Simulation summary

[Ziman's formula (on r2SCAN's electron-phonon coupling, with PBEsol's spin-orbit correction)] HfZr3C4 (Pm-3m, No. 221): rise of the phonon-limited resistivity with temperature at 300 K in r2SCAN, with any correction for spin-orbit coupling = 0.507 % per K
[Ziman's formula (on r2SCAN's electron-phonon coupling, with PBEsol's spin-orbit correction)] Pd5Ag3Au4 (P-4m2, No. 115), spin-orbit: if heavy: rise of the phonon-limited resistivity with temperature at 300 K in r2SCAN, with any correction for spin-orbit coupling = 0.351 % per K
[Ziman's formula (on r2SCAN's electron-phonon coupling, with PBEsol's spin-orbit correction)] TaW3 (Fm-3m, No. 225): rise of the phonon-limited resistivity with temperature at 300 K in r2SCAN, with any correction for spin-orbit coupling = 0.369 % per K